Simulation summary

[DFT-r2SCAN] MgPdF6 [R-3, no. 148], evaluated at temperature T = 600 K: a-axis lattice thermal conductivity of a single 100 nm grain = 3.6 W/mK, lattice thermal conductivity along the b axis within a single 100 nm grain = 3.6 W/mK, lattice thermal conductivity along the c axis within a single 100 nm grain = 4.9 W/mK
[DFT-r2SCAN] Cu2HgGeSe2S2 [Fmm2, no. 42], evaluated at temperature T = 300 K: a-axis lattice thermal conductivity of a single 100 nm grain = 1.0 W/mK, lattice thermal conductivity along the b axis within a single 100 nm grain = 1.1 W/mK, lattice thermal conductivity along the c axis within a single 100 nm grain = 0.73 W/mK
[r²SCAN+rVV10] K2MgSnTe4 [I-42m, no. 121], evaluated at temperature T = 300 K: a-axis lattice thermal conductivity of a single 100 nm grain = 0.65 W/mK, lattice thermal conductivity along the b axis within a single 100 nm grain = 0.65 W/mK, lattice thermal conductivity along the c axis within a single 100 nm grain = 1.5 W/mK
[DFT-r2SCAN] CuMg2(AsO4)2 [P-1, no. 2], evaluated at temperature T = 300 K: a-axis lattice thermal conductivity of a single 100 nm grain = 9.0 W/mK, lattice thermal conductivity along the b axis within a single 100 nm grain = 7.0 W/mK, lattice thermal conductivity along the c axis within a single 100 nm grain = 6.3 W/mK
[r²SCAN+rVV10] Mg2CdZn2Te5 [I-4m2], at 300 K: a-axis lattice thermal conductivity of a single 100 nm grain = 3.7 W/mK, lattice thermal conductivity along the b axis within a single 100 nm grain = 3.7 W/mK, lattice thermal conductivity along the c axis within a single 100 nm grain = 1.6 W/mK
[DFT-r2SCAN] LaZr2F11 [Ibam, no. 72], evaluated at temperature T = 300 K: a-axis lattice thermal conductivity of a single 100 nm grain = 1.2 W/mK, lattice thermal conductivity along the b axis within a single 100 nm grain = 1.1 W/mK, lattice thermal conductivity along the c axis within a single 100 nm grain = 0.65 W/mK
[r²SCAN+U] CaNi2O4 [P2/c, no. 13], evaluated at temperature T = 600 K: a-axis lattice thermal conductivity of a single 100 nm grain = 3.1 W/mK, lattice thermal conductivity along the b axis within a single 100 nm grain = 4.5 W/mK, lattice thermal conductivity along the c axis within a single 100 nm grain = 2.6 W/mK
[r²SCAN+rVV10] SrThP2S8 [P42/mbc], at 300 K: a-axis lattice thermal conductivity of a single 100 nm grain = 0.85 W/mK, lattice thermal conductivity along the b axis within a single 100 nm grain = 0.85 W/mK, lattice thermal conductivity along the c axis within a single 100 nm grain = 1.4 W/mK
[DFT-r2SCAN] CuGaSeS [I2_12_12_1, no. 24], evaluated at temperature T = 300 K: a-axis lattice thermal conductivity of a single 100 nm grain = 2.9 W/mK, lattice thermal conductivity along the b axis within a single 100 nm grain = 3.2 W/mK, lattice thermal conductivity along the c axis within a single 100 nm grain = 2.9 W/mK
[r²SCAN+rVV10] SiSe2 [I-42d, no. 122], evaluated at temperature T = 300 K: a-axis lattice thermal conductivity of a single 100 nm grain = 4.4 W/mK, lattice thermal conductivity along the b axis within a single 100 nm grain = 4.4 W/mK, lattice thermal conductivity along the c axis within a single 100 nm grain = 4.9 W/mK
[DFT-r2SCAN] AlN [R3m, no. 160], evaluated at temperature T = 300 K: a-axis lattice thermal conductivity of a single 100 nm grain = 92 W/mK, lattice thermal conductivity along the b axis within a single 100 nm grain = 92 W/mK, lattice thermal conductivity along the c axis within a single 100 nm grain = 62 W/mK
[r²SCAN+U] NiGa(BO3)2 [P-1, no. 2], evaluated at temperature T = 600 K: a-axis lattice thermal conductivity of a single 100 nm grain = 6.6 W/mK, lattice thermal conductivity along the b axis within a single 100 nm grain = 5.6 W/mK, lattice thermal conductivity along the c axis within a single 100 nm grain = 5.0 W/mK
[DFT-r2SCAN] Ga2Se2S [Cc, no. 9], evaluated at temperature T = 300 K: a-axis lattice thermal conductivity of a single 100 nm grain = 2.1 W/mK, lattice thermal conductivity along the b axis within a single 100 nm grain = 1.8 W/mK, lattice thermal conductivity along the c axis within a single 100 nm grain = 3.0 W/mK
[DFT-r2SCAN] TbPO4 [I4_1/amd, no. 141], evaluated at temperature T = 300 K: a-axis lattice thermal conductivity of a single 100 nm grain = 8.1 W/mK, lattice thermal conductivity along the b axis within a single 100 nm grain = 8.1 W/mK, lattice thermal conductivity along the c axis within a single 100 nm grain = 9.8 W/mK
[DFT-r2SCAN] Ag2CdSiSeS3 [Cm], at 300 K: a-axis lattice thermal conductivity of a single 100 nm grain = 0.50 W/mK, lattice thermal conductivity along the b axis within a single 100 nm grain = 0.46 W/mK, lattice thermal conductivity along the c axis within a single 100 nm grain = 0.43 W/mK
[r²SCAN+rVV10] Ba2Te3 [P-1, no. 2], evaluated at temperature T = 300 K: a-axis lattice thermal conductivity of a single 100 nm grain = 0.96 W/mK, lattice thermal conductivity along the b axis within a single 100 nm grain = 0.97 W/mK, lattice thermal conductivity along the c axis within a single 100 nm grain = 0.81 W/mK
[r²SCAN+rVV10] In2SnS [I-42d, no. 122], evaluated at temperature T = 300 K: a-axis lattice thermal conductivity of a single 100 nm grain = 2.3 W/mK, lattice thermal conductivity along the b axis within a single 100 nm grain = 2.3 W/mK, lattice thermal conductivity along the c axis within a single 100 nm grain = 2.1 W/mK
[DFT-r2SCAN] Ca2MgAsP [Cmc2_1, no. 36], evaluated at temperature T = 600 K: a-axis lattice thermal conductivity of a single 100 nm grain = 2.0 W/mK, lattice thermal conductivity along the b axis within a single 100 nm grain = 1.1 W/mK, lattice thermal conductivity along the c axis within a single 100 nm grain = 1.4 W/mK
[DFT-r2SCAN] Sr4AlRuO8 [Cmmm, no. 65], evaluated at temperature T = 600 K: a-axis lattice thermal conductivity of a single 100 nm grain = 3.0 W/mK, lattice thermal conductivity along the b axis within a single 100 nm grain = 2.5 W/mK, lattice thermal conductivity along the c axis within a single 100 nm grain = 3.0 W/mK
[DFT-r2SCAN] monoclinic ScOF, evaluated at temperature T = 300 K: a-axis lattice thermal conductivity of a single 100 nm grain = 5.0 W/mK, lattice thermal conductivity along the b axis within a single 100 nm grain = 6.9 W/mK, lattice thermal conductivity along the c axis within a single 100 nm grain = 7.7 W/mK
[r²SCAN+rVV10] CuAlSnSe4 [I-4, no. 82], evaluated at temperature T = 600 K: a-axis lattice thermal conductivity of a single 100 nm grain = 1.4 W/mK, lattice thermal conductivity along the b axis within a single 100 nm grain = 1.4 W/mK, lattice thermal conductivity along the c axis within a single 100 nm grain = 1.7 W/mK
[r²SCAN+U] Mg4NiO5 [C2/m], at 600 K: a-axis lattice thermal conductivity of a single 100 nm grain = 7.7 W/mK, lattice thermal conductivity along the b axis within a single 100 nm grain = 10 W/mK, lattice thermal conductivity along the c axis within a single 100 nm grain = 7.0 W/mK
[DFT-r2SCAN] LaMgAuP2 [P3m1, no. 156], evaluated at temperature T = 300 K: a-axis lattice thermal conductivity of a single 100 nm grain = 1.4 W/mK, lattice thermal conductivity along the b axis within a single 100 nm grain = 1.4 W/mK, lattice thermal conductivity along the c axis within a single 100 nm grain = 0.59 W/mK
[DFT-r2SCAN] Zn3GaRhO6 [R3m, no. 160], evaluated at temperature T = 600 K: a-axis lattice thermal conductivity of a single 100 nm grain = 12 W/mK, lattice thermal conductivity along the b axis within a single 100 nm grain = 12 W/mK, lattice thermal conductivity along the c axis within a single 100 nm grain = 3.2 W/mK